Computed values

NiRh$_3$Zr$_8$ (space group P422, no. 89) / r2SCAN / unit cell volume (12 atoms) 233.1 Å³
hcp Dy (space group P6$_3$/mmc, no. 194) / optB86b-vdW / cell volume V 60.92 Å³ / number of atoms in the cell 2
Sr3GaNbO7 (space group I4mm) / SevenNet-l3i5 (machine-learned potential) / unit cell volume 340.2 Å³ / number of formula units Z 2
Hf$_2$TiN$_3$ (space group I4/mmm, no. 139) / SevenNet-l3i5 (machine-learned potential) / conventional cell volume 133.4 Å³ / number of formula units Z 2
Na$_2$InGaTe$_4$ (space group Amm2, no. 38) / r2SCAN / unit-cell volume 577.8 Å³ / number of atoms in the cell 16
CdZnGa$_4$O$_8$ (space group F-43m, no. 216) / LDA / volume of the conventional unit cell (56 atoms) 594.2 Å³
MgTiTeO6 (space group P312) / HSE06 / conventional cell volume (9 atoms) 100.7 Å³
Ag$_2$Pd$_2$Al$_3$ (space group Imm2, no. 44) / PET-OMAD-S (machine-learned potential) / unit cell volume (14 atoms) 212.6 Å³ / volume per atom 15.19 Å³